First-principles data

At the r²SCAN with spin–orbit coupling level, hole carriers in trigonal SbB2O4F (space group No. 145) shows a maximum power factor divided by relaxation time at room temperature of 12 ×10¹⁰ W/(m K² s), a maximum power factor divided by relaxation time at 600 K of 22 ×10¹⁰ W/(m K² s) and a maximum power factor divided by relaxation time at 900 K of 27 ×10¹⁰ W/(m K² s). According to r2SCAN, tetragonal Sn3Rh4Zr (space group No. 139) has an enthalpy of formation of -0.55 eV atom⁻¹. At the r²SCAN+rVV10 with HSE06 band edges level, Ga2O3(100) [C2/m] on top of SnO2(101) [P42/mnm] shows a valence-band edge of Ga2O3 above that of SnO2 of 0.09 eV and a conduction-band edge of Ga2O3 above that of SnO2 of 1.41 eV. According to r²SCAN+rVV10 with HSE06 band edges, antisite Te on the Zn sublattice in monoclinic Zn2CdTe3 (space group No. 9) (site at 0.0 0.42 0.0, multiplicity 4, Wyckoff letter a) has a zero-phonon line for hole capture in charge state -1 of 1.33 eV, a lattice reorganization energy λ (h⁺ capture, initial q = -1) of 0.61 eV, a vertical emission energy for radiative hole capture by the -1 state of 0.71 eV and a free-to-bound emission linewidth at room temperature (hole capture in charge state -1) of 0.42 eV. At the r²SCAN+rVV10 level, monoclinic BiRbP2S6 (space group No. 4) shows an average volume per atom of 24.9 A^3/atom. According to r²SCAN+rVV10, orthorhombic CrMnRb2S4 (space group No. 70) (temperature: 300 K) has a size of cubic forces relative to harmonic forces in per cent for classical thermal motion of 21, a percent of heat-carrying phonon scattering due to four-phonon processes of 17 and a Wigner coherence term as a percentage of total κL of 14. At the r2SCAN level, HfZrCuZn (space group P4mm) shows a Hf 5d partial density of states at the Fermi level per eV per Hf atom of 0.92, a Zr 4d partial density of states at the Fermi level per eV per Zr atom of 1.19, a Cu 3d partial density of states at the Fermi level per eV per Cu atom of 0.20 and a Zn 3d partial density of states at the Fermi level per eV per Zn atom of 0.018. According to r2SCAN, the (100) surface plane of orthorhombic InAu3 (space group No. 59) (outermost layer InAu3, subsurface InAu3) has a surface relaxation Δz of the outer Au atoms (relative to the slab center, outward positive) of 0.00 Å and a surface relaxation Δz of the outer In atoms (relative to the slab center, outward positive) of 0.23 Å. At the r²SCAN+rVV10 level, the (110) surface plane of tetragonal BeGeAs2 (space group No. 122) shows a surface energy σ of 1.07 J m⁻². At the HSE06+D3(BJ) level, an Al atom occupying a Sn lattice site in trigonal SnHf2S3Se3 (space group No. 156) (sublattice concentration 1/4) shows a computed largest energy gap near the Fermi level of 0.735 eV and a computed energy separation between the highest filled and lowest empty states of 0.000 eV. According to r2SCAN, monoclinic VTa2HfC2 (space group No. 6) has a density of 12.47 g cm⁻³, an average nearest-neighbor distance of 2.144 Å, an a-axis lattice constant of 4.935 Å, a unit-cell edge length b of 3.089 Å, a unit-cell edge length c of 5.378 Å and a lattice angle β of the conventional cell of 91.07 degrees. At the HSE06 level, AgMnRhCl6 (space group P-31c) shows a computed min. direct gap of 2.82 eV. At the PBEsol level, tetragonal CuSrGe2Si (space group No. 107) shows a lowest zone-center optical phonon frequency (negative if imaginary) of 110.8 cm-1, a basal-plane resistivity due to electron-phonon scattering at room temperature of 9.928 μΩ cm, a phonon-limited resistivity along the c axis at room temperature of 62.04 μΩ cm, a λ of 0.334 and an average distance an electron travels between collisions at room temperature of 14.27 nm. At the r²SCAN+rVV10 level, MgTe2O5(110) [Pbcn] on Te(10-10) [P3121] shows a W_sep of 0.29 J m⁻², a shortest distance across the interface of 3.26 Å and an interface dipole (ID) of 0.35 eV. At the r2SCAN level, orthorhombic V4SiC2 (space group No. 63) shows a product of resistivity and electron mean free path along the least favourable axis of 19.7 ×10⁻¹⁶ Ω m². At the PBEsol level, Fe13Co3 (space group Pm-3m) shows an electron-phonon resistivity at room temperature along the direction of highest conductivity of 8.20 μΩ cm, an average transport spin polarization P (phonon scattering only) of 48 %, an absolute value of the average spin polarisation of the phonon-limited current of 48 % and a highest spin polarisation of the phonon-limited conductivity along any direction of 48 %. At the r²SCAN+U level, ZnCr2O4 (space group Fd-3m) (at 600 K) shows a size of cubic forces relative to harmonic forces in per cent for classical thermal motion of 21, a percent of heat-carrying phonon scattering due to four-phonon processes of 10 and a Wigner coherence term as a percentage of total κL of 3. At the r²SCAN+rVV10 with HSE06 band edges level, R-3m BaTiF6(10-10) on F-43m BN(110) shows a valence-band edge of BaTiF6 above that of BN of -4.38 eV and a conduction-band edge of BaTiF6 above that of BN of -3.53 eV. At the r2SCAN level, tetragonal Zn4MgSr2Ge3 (space group No. 115) (remark: metallic, and in good metals electrons carry most of the heat) shows a B/G ratio of 1.44, a vl of 4.58 km/s, a transverse elastic wave velocity vt of 2.75 km/s, an average acoustic velocity of 3.04 km/s, a TD of 331 K and a κph,min of 0.75 W m⁻¹ K⁻¹. At the r2SCAN level, rhombohedral GaAuS2 (space group No. 166) shows an elastic stiffness c13 of 51.79 GPa, an elastic stiffness c33 of 326.4 GPa, an elastic stiffness c44 of 10.18 GPa and a Poisson's ratio (Voigt–Reuss–Hill average) of 0.360. At the r2SCAN level, a neutral S vacancy defect in tetragonal FeCuCa2O3S (space group No. 129) (S-rich limit) shows a defect formation energy without geometry optimisation of 3.39 eV and a Δμ_tot of 0.0 μB. At the r2SCAN level, orthorhombic MnMo3B3 (space group No. 63) shows a stiffness matrix element C11 of 474 GPa, a stiffness matrix element C12 of 185 GPa, a stiffness matrix element C13 of 176 GPa, a stiffness matrix element C22 of 497 GPa, a stiffness matrix element C23 of 188 GPa and a stiffness matrix element C33 of 484 GPa. At the r2SCAN level, orthorhombic CuNi3 (space group No. 59) shows a saturation magnetisation μ_0M_s of 0.50 T and a P(EF) of -65 %. At the r2SCAN level, rhombohedral Mo2W3Nb2 (space group No. 166) shows a R at λ = 450 nm of 55 %, a R at λ = 550 nm of 57 %, a R at λ = 633 nm of 60 % and a R at λ = 650 nm of 61 %.